Calculated properties

SrMg₂As₂(0001) (P3̄m1)/K₂HgO₂(001) (I4/mmm) heterostructure by r2SCAN+rVV10 with HSE06 band edges => valence offset (film less substrate) 2.84 eV, conduction offset (film less substrate) 1.41 eV
MgV8O20 (Pm) by r2SCAN+U+rVV10 => magnetisation 0.066 T, spin polarisation at Fermi level 88 %
Pt₅RuSc₆ (Cmmm) by DFT (r2SCAN) => interband ε2 (3 eV) 5.9, interband ε2 (5 eV) 17
CsScUS5 (Cmcm) by r2SCAN+rVV10 => shear modulus 18.1 GPa, Young's modulus 47.1 GPa, Poisson ratio 0.30, density 4.66 g/cm³, hydrostatic bulk modulus 38.0 GPa, universal anisotropy index 1.4
ZrNiAl2 (R-3m) by DFT (r2SCAN) => nearest neighbours (Ni–Al) 2.43 Å, nearest neighbours (Zr–Al) 2.97 Å, nearest neighbours (Zr–Ni) 3.01 Å
Hf₄C₃N (Pm3̄m) by DFT (r2SCAN) => field gradient Vzz (C) -0.24 ×10²¹ V/m², field gradient's asymmetry (C) 0.00, field gradient Vzz (N) 0.00 ×10²¹ V/m²
HgO (P3221), +3% biaxial strain in the (11-20) plane by BLYP+D3(BJ) (remark: without LO-TO splitting) => highest zone-center phonon frequency 562 cm⁻¹
Fd-3m MgSc2S4(100) on I4/mmm Ca4Sb2O(001) by r2SCAN+rVV10 => work of separation 0.74 J/m², shortest distance across 2.66 Å